Computed values

According to r²SCAN, LaPdAl2 (Cmcm) has an energy above hull of 5 meV/atom, a cohesive energy of 4.58 eV/atom, a states at Fermi level of 0.47 per eV per atom, an unenhanced Sommerfeld coefficient of 4.44 mJ/(mol K²) and a density of 5.78 g/cm³. At the r²SCAN level, Sc4NiIn12 (Im-3m) shows an energy above hull of 62 meV/atom, a cohesive energy of 3.25 eV/atom, a states at Fermi level of 0.32 per eV per atom, an unenhanced Sommerfeld coefficient of 12.9 mJ/(mol K²) and a density of 7.13 g/cm³. At the r²SCAN+rVV10 level, Ca4YSe5 (I4/m) shows an energy above hull of 16 meV/atom, a cohesive energy of 4.93 eV/atom, a states at Fermi level of 0.25 per eV per atom, an unenhanced Sommerfeld coefficient of 5.8 mJ/(mol K²) and a density of 4.26 g/cm³. At the PBEsol+DMFT level, C10H12Br2CuN4O2 (P-1) (external pressure of 4 GPa) shows an electronic heat capacity coefficient γ of 16.55 mJ/(mol K²). According to PBEsol+DMFT, Rh2Pt5 (C2/m) (ε_[100] = -1%, uniaxial) has an electronic heat capacity coefficient γ of 39.704 mJ/(mol K²). According to PBEsol+DMFT, Mn3IrN (Pm-3m) (remark: not the ground state) has an electronic heat capacity coefficient γ of 35.205 mJ/(mol K²). According to r²SCAN, Dy2InGe2 (P4/mbm) has an energy above hull of 0.0 meV/atom, a states at Fermi level of 0.44 per eV per atom, an unenhanced Sommerfeld coefficient of 5.20 mJ/(mol K²) and a density of 8.63 g/cm³. According to r²SCAN, BaAg3In3 (Pmmn) has an energy above hull of 26 meV/atom, a cohesive energy of 2.86 eV/atom, a states at Fermi level of 0.36 per eV per atom, an unenhanced Sommerfeld coefficient of 5.88 mJ/(mol K²) and a density of 7.75 g/cm³. At the r²SCAN level, ScRuGe (Pnma) shows an energy above hull of 77 meV/atom, a cohesive energy of 5.51 eV/atom, a states at Fermi level of 0.86 per eV per atom, an unenhanced Sommerfeld coefficient of 6.09 mJ/(mol K²) and a density of 7.23 g/cm³. According to r²SCAN, Mo6AlSi (Pm-3) has an energy above hull of 0.0 meV/atom, a cohesive energy of 5.56 eV/atom, a states at Fermi level of 0.48 per eV per atom, an unenhanced Sommerfeld coefficient of 9.04 mJ/(mol K²) and a density of 8.82 g/cm³. At the PBEsol+DMFT level, Ni5SbTe2 (I4/mmm) (at 2 GPa) shows an electronic heat capacity coefficient γ of 16.056 mJ/(mol K²). According to PBEsol+DMFT, ordered TiBr2.5Cl0.5 (Amm2) has an electronic heat capacity coefficient γ of 18.684 mJ/(mol K²).